Simulation summary

Compound  Space group  Functional  Result
ZnLiNaTe2  P3m1, no. 156  r²SCAN+rVV10  conventional cell volume (Z = 1) 128.5 Å³
Ba2Si  Pnma, no. 62  PBEsol  conventional cell volume 434.8 Å³; number of formula units Z 4; volume per atom 36.23 Å³
Ga5N4As  R3m, no. 160  LDA  unit cell volume (hexagonal axes, Z = 3) 384.8 Å³; volume per atom 12.83 Å³
antifluorite Li2Po  -  PBEsol+SOC  unit cell volume 297.7 Å³; number of formula units Z 4; volume per atom 24.81 Å³
CoSc2Si2  P4/mbm, no. 127  r²SCAN+rVV10  unit-cell volume 156.6 Å³; number of atoms in the cell 10
calcite CaCO3  R-3c, no. 167  LDA  unit cell volume (hexagonal axes, 30 atoms) 353.3 Å³; volume per atom 11.78 Å³
Pt3NaB  P6/mmm, no. 191  PBEsol  unit cell volume (Z = 2) 145.9 Å³
Bi3SbSe6  Pmc21, no. 26  r²SCAN+rVV10  unit cell volume 567.4 Å³; number of atoms in the cell 20